r²SCAN run on CuF₇HfK (space group #63) finished: SOC-corrected cohesive energy = 4.94 eV per atom
r²SCAN run on Hf₂N₂O (space group #1) finished: SOC-corrected cohesive energy = 7.35 eV per atom
r²SCAN run on PtSiS (space group Pbca) finished: SOC-corrected cohesive energy = 5.05 eV per atom
r²SCAN run on NaO₅SiTa (space group #15) finished: SOC-corrected cohesive energy = 6.39 eV per atom
r²SCAN run on AlIrTiV (space group #216) finished: SOC-corrected cohesive energy = 5.68 eV per atom